Simulation summary

compound & space group & functional & remark & result \\
\hline
BaSr2VO5 & I4/mcm & r²SCAN & - & unit-cell volume (Z = 4) 562.7 Å³ \\
KBaSb & F-43m & SOGGA & - & volume of the conventional unit cell 535.1 Å³; number of formula units Z 4; volume per atom 44.59 Å³ \\
AuRh & P-6m2, No. 187 & GGA-PBEsol & - & unit cell volume 30.69 Å³; number of atoms in the cell 2; volume per atom 15.35 Å³ \\
RbTlS5 & Cm & MACE-MPA-0 (machine-learned potential) & doubtful: it relaxed to a cell whose proportions differ from the given one's by over 8% & cell volume V 460.4 Å³; number of formula units Z 2 \\
K3Mg3Mn2Zn7P9 & P3m1 & r²SCAN & - & conventional cell volume (Z = 1) 497.3 Å³; volume per atom 20.72 Å³ \\
ordered CuAl0.5Ga0.5Te2 & I-4, No. 82 & r²SCAN & - & unit cell volume 437.9 Å³; number of atoms in the cell 16; volume per atom 27.37 Å³ \\
perovskite caesium calcium hydride & - & r²SCAN & - & cell volume V (5 atoms) 97.82 Å³ \\
L12 FePd3 & Pm-3m, No. 221 & r²SCAN & - & conventional cell volume (4 atoms) 57.60 Å³; volume per atom 14.40 Å³ \\